First-principles data

Formula; Space group; Method; Result
TiTaMn4; F-43m; PBEsol; cell volume V (24 atoms) 301.0 Å³
Cl6 Ni1 Rb2; Fm-3m; r2SCAN+U+rVV10; unit cell volume (Z = 4) 902.2 Å³
Br1 Cl5 Cs1 In2 Rb1; Imm2; LDA; "unit cell volume 622.4 Å³; number of formula units Z 2"
Ca2 S2 Se2 Sn1; Pbam; LDA; "unit cell volume 325.5 Å³; number of atoms in the cell 14"
Cu6 Hf1 Ni4 Zr1; Immm; r2SCAN; "conventional cell volume 312.1 Å³; number of formula units Z 2; volume per atom 13.01 Å³"
Cl1 In1 Se1 Sn1; Cmcm; vdW-DF3-opt2; unit-cell volume (16 atoms) 446.9 Å³
Bi4 Ca1 O9; P2/c; r2SCAN; volume of the unit cell (Z = 2) 411.9 Å³
KCo3O4; P3121; r2SCAN+U; unit-cell volume (24 atoms) 314.4 Å³
Hf1 N2 Y1; Fd-3m; r2SCAN; "unit cell volume (Z = 16) 822.4 Å³; volume per atom 12.85 Å³"
Ba1 Hf1 O6 Sr1 Zr1; F-43m; RPBE; "unit cell volume 600.0 Å³; number of atoms in the cell 40"
As5 Ga1 In4; I-4; r2SCAN; "unit-cell volume 544.7 Å³; number of atoms in the cell 20; volume per atom 27.24 Å³"
rock-salt TmAs; Fm-3m; PBE; "unit cell volume 189.1 Å³; number of atoms in the cell 8; volume per atom 23.64 Å³"
Mg1 O2 Zn1; Pmc2_1; rigid-ion Morse (force field); "volume of the unit cell 94.80 Å³; number of formula units Z 2"
cubic antiperovskite Sr3SbN; -; r2SCAN; "unit-cell volume 139.4 Å³; number of atoms in the cell 5"
Cd1 Mg2 Te4 Zn1; P-42m; PBEsol+U; "unit-cell volume (8 atoms) 257.4 Å³; volume per atom 32.17 Å³"
Ag1 Ge3 Hg2 Yb3; Amm2; HSE12; "unit-cell volume 407.4 Å³; number of formula units Z 2"